Computed values

TiAgAl2 in P4/mmm
functional: DFT (r2SCAN)
Debye temperature derived from elastic moduli: 420.2 K

CoFeSb in P4/nmm
functional: DFT-PBEsol
Debye temperature derived from elastic moduli: 328.8 K

Na<sub>2</sub>CdSiSe<sub>4</sub> in I-4
functional: DFT-PBEsol
Debye temperature derived from elastic moduli: 143.7 K